Simulation summary

* InPd₂Y₅ (I4/mcm): r²SCAN In 5p electron count per atom (filled states) 2.8, E_F-referenced center of mass of the occupied In 5p partial DOS -1.57 eV